Simulation summary

r²SCAN gives Ca2Pd6Ge (R-3m) a bulk modulus of 116 GPa.

r²SCAN predicts that YRu4As12 (Im-3) has a field gradient Vzz (Y) of 0.00 ×10²¹ V/m², a field gradient Vzz (Ru) of 7.73 ×10²¹ V/m², a field gradient's asymmetry (Ru) of 0.00, a quadrupole coupling size (Ru) of 86.0 MHz, a highest NQR line (Ru) of 25.8 MHz and a field gradient Vzz (As) of -14.2 ×10²¹ V/m².

HSE predicts that zinc-blende BeS (F-43m) (+1% (110) biaxial strain) has a volume of 14.5 Å³ per atom.

r²SCAN predicts that VCu2 (I4/mmm) has a states at the Fermi level per eV per atom of its element (V 3d) of 1.06 and a states at the Fermi level per eV per atom of its element (Cu 3d) of 0.16.

r2SCAN+rVV10 gives a self-localized electron in SiAs4Se8 (F-43m) (remark: no self-trapped carrier was found) a trapping energy of 0.00 eV.

r²SCAN gives the (001) surface of EuPtAs (I41md) (ending in As over Eu) a work function of 4.92 eV.

r2SCAN+U gives MnAl2(PO4)2F2·5H2O (P-1) a net moment of 0.17 μB per atom.

r²SCAN gives Ti2Ta2O9(111) surface (C2/c) a surface ionization energy of 7.21 eV.

r2SCAN + spin-orbit coupling predicts that electron transport in LiYbBi (Pnma) (remark: The undoped crystal's own electrons and holes change the coefficient by 10 μV/K or more up to 10²⁰ per cm³ at 300 K, up to 10²¹ at 600 K and up to 10²¹ at 900 K, and the second set's often at heavier doping and lower temperature too. Those values hang on the overlap, and on giving electrons and holes the same relaxation time. r2SCAN can close a real gap) has a Seebeck coefficient at 300 K (doping 1e+18 per cm³) of -71 μV/K, a Seebeck coefficient at 300 K (doping 1e+19 per cm³) of -71 μV/K, a Seebeck coefficient at 300 K (doping 1e+20 per cm³) of -70 μV/K and a Seebeck coefficient at 300 K (doping 1e+21 per cm³) of -47 μV/K.

r2SCAN+rVV10 predicts that C16H22N4NiO10S2 (P-1) has an electron density of states mass of 19 m_e, an effective density of conduction states at 300 K of 2.1e+21 per cm³, a distance to the next conduction band of its spin of 0.57 eV, a distance to the conduction bottom of the other spin of 0.00 eV, a hole density of states mass of 12 m_e and an effective density of valence states at 300 K of 1.1e+21 per cm³.

r²SCAN predicts that Sr2Pt6BC (P4mm) (1/1 superlattice) has a volume of 16.4 Å³ per atom.

r2SCAN + spin-orbit coupling predicts that holes in TiO(SO4) (C2/c) (remark: The holes are so heavy that they may hop rather than move in bands, which the calculation assumes) has a highest power factor over relaxation time (300 K) of 12 ×10¹⁰ W/(m K² s), a highest power factor over relaxation time (600 K) of 13 ×10¹⁰ W/(m K² s) and a highest power factor over relaxation time (900 K) of 12 ×10¹⁰ W/(m K² s).

HSE06 on a learned potential's paths gives Ba vacancy hopping in BaTa(PO4)2 (C2/m) (ion charge: 2, path: the easiest) a migration barrier of 1.73 eV.

HSE predicts that Nd replacing Sr in SrZr4(AsO4)6 (R-3) (remark: 4f levels left out) has a transition level above valence band (+1/-1) of 4.05 eV and a transition level below conduction band (+1/-1) of 2.36 eV.

r2SCAN + spin-orbit coupling gives holes in YAg3Te3 (R-3) a Seebeck coefficient at 300 K (doping 1e+18 per cm³) of 339 μV/K, a Seebeck coefficient at 300 K (doping 1e+19 per cm³) of 161 μV/K, a Seebeck coefficient at 300 K (doping 1e+20 per cm³) of 86 μV/K and a Seebeck coefficient at 300 K (doping 1e+21 per cm³) of 31 μV/K.

GGA-PBEsol predicts that HfW7 (Im-3m) has a net moment of 0.00 μB per atom.